AlWO5 (space group C2221, No. 20) by HSE06+D3 => magnetic moment 0.00 μB per formula unit
BaMgSi (space group P63/mmc, No. 194) by r²SCAN => magnetic moment 0.00 μB per formula unit
RhAsSe (space group Pca21) by r2SCAN+rVV10 => magnetic moment 0.00 μB per formula unit
KLaYMnO5 (space group Imm2, No. 44) by PBEsol (remark: another spin order may be lower) => magnetic moment 4.00 μB per formula unit
Sc2CdGa (space group Fm-3m, No. 225) by r²SCAN (remark: the magnetic order is undecided) => magnetic moment 0.29 μB per formula unit
Ca3Hf5C5O3 (space group P4/mmm, No. 123) by PBEsol => magnetic moment 0.00 μB per formula unit
NaBaNbO4 (space group P-3m1, No. 164) by PBE => magnetic moment 0.00 μB per formula unit
TaNbIr (space group Cmm2, No. 35) by r²SCAN => magnetic moment 0.00 μB per formula unit
AcFeIO6 (space group P312) by r²SCAN => magnetic moment 0.00 μB per formula unit
CeAuOS (space group Cmme, No. 67) by PBEsol (remark: another spin order may be lower) => magnetic moment 0.86 μB per formula unit
HfVSe4 (space group P21/c, No. 14) by PBE (remark: another spin order may be lower) => magnetic moment 1.06 μB per formula unit
NaVWO6 (space group Cc, No. 9) by r²SCAN => magnetic moment 0.00 μB per formula unit